Simulation summary

| formula | space group | functional | result |
|---|---|---|---|
| CoGe2Ti6 | P-62m | r2SCAN | convex hull distance ΔE_hull 23 meV per atom; cohesive energy Ec 5.02 eV per atom; DOS at EF 0.71 per eV per atom; γ_band 15.03 mJ/(mol K²); mass per unit volume 5.80 g/cm^3 |
| AsCoPt | F-43m | PBEsol+DMFT | Sommerfeld parameter γ 11.682 mJ/(mol K²) |
| Dy3Ni19B10 | C2/m | r2SCAN | convex hull distance ΔE_hull 7 meV per atom; DOS at EF 0.52 per eV per atom; γ_band 38.7 mJ/(mol K²); mass per unit volume 8.79 g/cm^3 |
| AgAu5Pd2 | Pbam | r2SCAN | convex hull distance ΔE_hull 3 meV per atom; cohesive energy Ec 3.63 eV per atom; DOS at EF 0.30 per eV per atom; γ_band 5.76 mJ/(mol K²); mass per unit volume 16.15 g/cm^3; ΔHf (incl. SOC) -0.108 eV per atom |
| B2MoTa | Amm2 | PBEsol+DMFT | Sommerfeld parameter γ 3.932 mJ/(mol K²) |
| CCr2PrSi2 | P4/mmm | r2SCAN | S_vib(50 K) 6.0 J/(mol K); S_vib(100 K) 30.0 J/(mol K); S_vib(200 K) 86.4 J/(mol K); S_vib(298 K) 133.2 J/(mol K); S_vib(600 K) 228.6 J/(mol K); S_vib(1000 K) 302.4 J/(mol K) |
| InO8P2Sr | C2/m | r2SCAN | convex hull distance ΔE_hull 101 meV per atom; cohesive energy Ec 5.22 eV per atom; DOS at EF 0.42 per eV per atom; γ_band 12.0 mJ/(mol K²); mass per unit volume 3.94 g/cm^3 |
| CrFeIr2 | I-4m2 | PBEsol+DMFT | Sommerfeld parameter γ 33.028 mJ/(mol K²) |